Simulation summary

## FeRh14Cu (space group Amm2)
r2SCAN meta-GGA results
⟨V_Bader⟩(Fe): 10.1 Å3
⟨V_Bader⟩(Rh): 14.0 Å3
⟨V_Bader⟩(Cu): 10.8 Å3

## WRh6Pt (space group C2/m)
r2SCAN meta-GGA results
⟨V_Bader⟩(W): 12.8 Å3
⟨V_Bader⟩(Rh): 14.0 Å3
⟨V_Bader⟩(Pt): 16.2 Å3

## CaPdZnSi2 (space group I-4m2)
r2SCAN meta-GGA results
⟨V_Bader⟩(Ca): 13.2 Å3
⟨V_Bader⟩(Pd): 20.8 Å3
⟨V_Bader⟩(Zn): 14.5 Å3
⟨V_Bader⟩(Si): 19.1 Å3

## La2YAuTe5 (space group Cmc21)
r²SCAN+rVV10 results
⟨V_Bader⟩(La): 23.6 Å3
⟨V_Bader⟩(Y): 15.8 Å3
⟨V_Bader⟩(Au): 25.6 Å3
⟨V_Bader⟩(Te): 37.7 Å3